Calculated properties

Within r2SCAN with HSE06 band edges, crystalline MoOs in contact with a-ZrO2, with 2 O/nm² at the interface (remark: a learned potential made the glass; doubtful) is found to have an E_F − E_v at the interface of 3.547 eV.

Within r2SCAN with hybrid band edges, a-BO1.09N0.27 on GaN (remark: a learned potential made the glass) is found to have a valence-band offset (semiconductor minus the insulator) of 0.941 eV.